Simulation summary

- Rh2CoAl4 (space group P4/mmm), Ag substituting for Rh (site 1 of 2), 1 in 8: DFT-LDA substitution energy 2.39 eV
- SrCu2AsSb (space group P4/nmm), Bi dopant on a Sb site, 1/8 substitution: r²SCAN+SOC (remark: doubtful: it includes the strain energy of another functional's geometry) substitution energy 0.63 eV
- YScPt (space group P31m), Hf substituting for Y, 1 in 9: HSE06 hybrid DFT substitution energy 0.51 eV
- double perovskite Sr2AlTaO6, In dopant on a Sr site, 1/8 substitution: optB88-vdW (remark: doubtful: it includes the strain energy of another functional's geometry) substitution energy 6.27 eV
- ordered GaP0.5As0.25Sb0.25 (space group P222_1), Te dopant on an As site, 1/4 substitution: r²SCAN+D3(BJ) (remark: doubtful) substitution energy 1.23 eV
- VPd5As (space group P4/mmm), Zn dopant on a Pd site (11-fold site), 1/20 substitution: SevenNet-l3i5 (machine-learned potential) substitution energy 0.15 eV
- ordered Sc0.625Al0.375N (space group P2/m), O dopant on a N site (site 2 of 4), 1/16 substitution: r2SCAN meta-GGA substitution energy -2.71 eV
- ordered InP0.25As0.5Sb0.25 (space group I-42m), Sn dopant on an In site, 1/16 substitution: HSE06 hybrid DFT (remark: doubtful: it includes the strain energy of another functional's geometry) substitution energy 1.20 eV
- Pt2Te3 (space group C2/m), Bi dopant on a Pt site (next to 6 Te), 1/12 substitution: SevenNet-l3i5 (machine-learned potential) substitution energy 1.46 eV
- Ca2Rh4NiB4 (space group Fmmm), Hf substituting for Ca, 1 in 8: vdW-DF2 (remark: doubtful: it includes the strain energy of another functional's geometry) substitution energy 1.34 eV
- Ti5Sn3 (space group P6_3/mcm), Pb dopant on a Sn site, 1/12 substitution: PET-OMat-S (machine-learned potential) substitution energy 0.91 eV
- ζ′-Au5Sn, Ca dopant on a Sn site, 1/4 substitution: r²SCAN+SOC (remark: doubtful) substitution energy -2.08 eV
- Ba2CuO3 (space group Immm), Sn dopant on a Cu site, 1/5 substitution: AM05 (remark: doubtful: it includes the strain energy of another functional's geometry) substitution energy -0.10 eV
- half-Heusler VRuSb (space group F-43m), Ir dopant on a Ru site, 1/8 substitution: SCAN (remark: doubtful: it includes the strain energy of another functional's geometry) substitution energy -0.32 eV
- tetragonal SrHfO3, Ag dopant on a Sr site, 1/6 substitution: HSE06 hybrid DFT (remark: doubtful: it includes the strain energy of another functional's geometry) substitution energy 8.35 eV
- ordered Cd0.875Zn0.125Se0.625Te0.375 (space group Pm), Cl dopant on a Se site (site 2 of 5), 1/10 substitution: HSE06 hybrid DFT (remark: doubtful: it includes the strain energy of another functional's geometry) substitution energy 0.83 eV
- Ti5Cu3 (space group P4/mmm), Mg dopant on a Ti site (site 2 of 3), 1/20 substitution: DFT (PBEsol) substitution energy 0.93 eV
- Sr2Ag4BiSb3 (space group P-4m2), Pb substituting for Sb (4-fold site), 1 in 12: PET-MAD-S 1.6 (machine-learned potential) substitution energy 0.15 eV
- W2C (space group P-31m), Cr substituting for W, 1 in 18: r²SCAN+rVV10 substitution energy 0.22 eV
- skippenite (Bi2Se2Te) (space group R-3m), Br substituting for Se, 1 in 14: PET-MAD-S 1.6 (machine-learned potential) (remark: doubtful: it includes the strain energy of another functional's geometry) substitution energy -0.49 eV
- hexagonal YInO3 (space group P6_3cm), vanadium dopant on an In site, 1/6 substitution: r2SCAN meta-GGA substitution energy -1.61 eV
- Ba2CdPoO6 (space group Fm-3m), Cl substituting for O, 1 in 24: r²SCAN+rVV10 (remark: doubtful) substitution energy 1.48 eV
- TaS2, Br substituting for S in a sheet, 1 in 24: optPBE-vdW (remark: doubtful: it includes the strain energy of another functional's geometry) substitution energy -0.20 eV
- ordered Hg0.25Zn0.75Se0.25Te0.75 (space group P3m1), I dopant on a Te site (next to 1 Hg and 3 Zn), 1/12 substitution: r2SCAN meta-GGA substitution energy 0.99 eV
- ordered Hf0.4Zr0.6Se1.4Te0.6 (space group P1), Sb dopant on a Se site (site 4 of 7), 1/14 substitution: rev-vdW-DF2 (remark: doubtful: it includes the strain energy of another functional's geometry) substitution energy 2.18 eV
- GdAg2 (space group I4/mmm), Zr dopant on a Gd site, 1/9 substitution: r2SCAN meta-GGA substitution energy 0.74 eV
- Ti2TaSn (space group P42/mmc), Mn substituting for Ti, 1 in 16: r²SCAN+rVV10 (remark: doubtful: it includes the strain energy of another functional's geometry) substitution energy 0.06 eV
- ordered PbS0.75Se0.25 (space group Cmmm), Bi dopant on a Pb site (next to 5 S and 1 Se), 1/16 substitution: r²SCAN+rVV10 substitution energy 1.19 eV
- In4GaAl3N8 (space group P3m1), B substituting for Al (site 3 of 3), 1 in 9: HSE06 hybrid DFT (remark: doubtful: it includes the strain energy of another functional's geometry) substitution energy 3.55 eV
- L12 PdCu3, Sb dopant on a Pd site, 1/8 substitution: AM05 (remark: doubtful: it includes the strain energy of another functional's geometry) substitution energy 0.31 eV
- Pd3As (space group P1), Pb substituting for As, 1 in 8: MACE-MPA-0 (machine-learned potential) substitution energy 0.98 eV
- chalcopyrite CuBS2, Pd dopant on a Cu site, 1/8 substitution: DFT (PBEsol) substitution energy 1.02 eV